Simulation summary

Sn₃Te₄ in R3̄m by Boltzmann equation in r²SCAN+rVV10 (remark: without scattering by electrons; metallic, and in good metals electrons carry most of the heat; the lattice part leaves out scattering by electrons, so may be too high) -> r2SCAN+rVV10 anisotropy ratio (max/min) of the lattice thermal conductivity at 300 K 4.31, smallest eigenvalue of the κL tensor at 300 K (r2SCAN-BTE) 0.51 W/mK, average lattice thermal conductivity at 300 K from the Boltzmann transport equation with r2SCAN 1.62 W/mK